Simulation summary

formula, symmetry, method, cell volume (6 atoms) [Å³]
Au2CaBaP2, P-3m1, DFT-PBEsol, 134.2